DFT results

a dielectric-dependent hybrid with spin–orbit coupling run on KNbO3/K0.5Ag0.5TaO3 heterostructure grown on SrTiO3(001) finished: barrier height for holes going from KNbO3 to K0.5Ag0.5TaO3 = -0.282 eV, calculated energy gap of KNbO3 = 2.983 eV, calculated energy gap of K0.5Ag0.5TaO3 = 3.496 eV
a dielectric-dependent hybrid with spin–orbit coupling run on β-Al1.5Ga0.5O3/β-Ga2O3 on β-Al0.75Ga1.25O3(−201) (remark: this method failed a lab check: barrier for holes) finished: barrier height for holes going from β-Al1.5Ga0.5O3 to β-Ga2O3 = -0.398 eV
a dielectric-dependent hybrid with spin–orbit coupling run on BaTiO3/KNbO3 on KNbO3(001) finished: barrier height for holes going from BaTiO3 to KNbO3 = 0.143 eV, calculated energy gap of BaTiO3 = 3.184 eV, calculated energy gap of KNbO3 = 2.889 eV
a dielectric-dependent hybrid with spin–orbit coupling run on K0.5Na0.5TaO3/AgTaO3 on GdScO3(001) finished: barrier height for holes going from K0.5Na0.5TaO3 to AgTaO3 = -0.690 eV, calculated energy gap of K0.5Na0.5TaO3 = 3.912 eV, calculated energy gap of AgTaO3 = 3.280 eV
HSE06 with spin–orbit coupling run on Zn0.875Mg0.125Se0.9375Te0.0625/AlP0.8125Sb0.1875 on GaAs(110) finished: barrier height for holes going from Zn0.875Mg0.125Se0.9375Te0.0625 to AlP0.8125Sb0.1875 = -0.587 eV, calculated energy gap of Zn0.875Mg0.125Se0.9375Te0.0625 = 2.267 eV, calculated energy gap of AlP0.8125Sb0.1875 = 1.595 eV
a dielectric-dependent hybrid with spin–orbit coupling run on BaTiO3/BiGaO3 heterostructure grown on BiGaO3(001) finished: barrier height for holes going from BaTiO3 to BiGaO3 = -0.844 eV, calculated energy gap of BaTiO3 = 3.198 eV, calculated energy gap of BiGaO3 = 3.294 eV
a dielectric-dependent hybrid with spin–orbit coupling run on LaScO3/BaZrO3 on Ba0.5Pb0.5SnO3(001) finished: barrier height for holes going from LaScO3 to BaZrO3 = 0.383 eV, calculated energy gap of LaScO3 = 6.104 eV, calculated energy gap of BaZrO3 = 5.289 eV
HSE06 with spin–orbit coupling run on In0.0625Ga0.9375P0.3125Sb0.6875/Hg0.1875Zn0.8125Se0.625Te0.375 heterostructure grown on InP(110) finished: barrier height for holes going from In0.0625Ga0.9375P0.3125Sb0.6875 to Hg0.1875Zn0.8125Se0.625Te0.375 = 0.835 eV, calculated energy gap of Hg0.1875Zn0.8125Se0.625Te0.375 = 1.373 eV
HSE06 with spin–orbit coupling run on Hg0.3125Zn0.6875S0.3125Se0.6875/GaAs0.625P0.1875Sb0.1875 heterostructure grown on Ge(110) finished: barrier height for holes going from Hg0.3125Zn0.6875S0.3125Se0.6875 to GaAs0.625P0.1875Sb0.1875 = -0.825 eV, calculated energy gap of Hg0.3125Zn0.6875S0.3125Se0.6875 = 1.50 eV, calculated energy gap of GaAs0.625P0.1875Sb0.1875 = 1.22 eV
a dielectric-dependent hybrid with spin–orbit coupling run on K0.5Ag0.5TaO3/Ca0.5Pb0.5SnO3 heterostructure grown on Ca0.5Pb0.5SnO3(001) finished: barrier height for holes going from K0.5Ag0.5TaO3 to Ca0.5Pb0.5SnO3 = -0.503 eV, calculated energy gap of K0.5Ag0.5TaO3 = 3.566 eV, calculated energy gap of Ca0.5Pb0.5SnO3 = 3.340 eV
HSE06 with spin–orbit coupling run on Al0.6875Ga0.3125N/In0.0625Al0.9375N heterostructure grown on AlN(0001) (remark: this method failed a lab check: barrier for holes) finished: barrier height for holes going from Al0.6875Ga0.3125N to In0.0625Al0.9375N = 0.0857 eV
a dielectric-dependent hybrid with spin–orbit coupling run on KTaO3/NaTa0.5Nb0.5O3 heterostructure grown on KTa0.25Nb0.75O3(001) finished: barrier height for holes going from KTaO3 to NaTa0.5Nb0.5O3 = -0.145 eV, calculated energy gap of KTaO3 = 3.768 eV, calculated energy gap of NaTa0.5Nb0.5O3 = 3.544 eV
HSE06 with spin–orbit coupling run on InP/MgSe heterostructure grown on MgSe(110) finished: barrier height for holes going from InP to MgSe = 1.447 eV, calculated energy gap of InP = 1.271 eV, calculated energy gap of MgSe = 3.523 eV
a dielectric-dependent hybrid with spin–orbit coupling run on PbZrO3/SrZr0.5Sn0.5O3 heterostructure grown on BaSnO3(001) finished: barrier height for holes going from PbZrO3 to SrZr0.5Sn0.5O3 = 1.398 eV, calculated energy gap of PbZrO3 = 3.521 eV, calculated energy gap of SrZr0.5Sn0.5O3 = 6.462 eV
a dielectric-dependent hybrid with spin–orbit coupling run on SrHfO3/LaScO3 heterostructure grown on BaZr0.5Ti0.5O3(001) finished: barrier height for holes going from SrHfO3 to LaScO3 = -0.526 eV, calculated energy gap of SrHfO3 = 6.438 eV, calculated energy gap of LaScO3 = 6.109 eV
a dielectric-dependent hybrid with spin–orbit coupling run on β-Al0.5In0.5GaO3/β-Al1.25In0.5Ga0.25O3 heterostructure grown on β-Al0.25In0.25Ga1.5O3(−201) (remark: this method failed a lab check: barrier for holes) finished: barrier height for holes going from β-Al0.5In0.5GaO3 to β-Al1.25In0.5Ga0.25O3 = 0.309 eV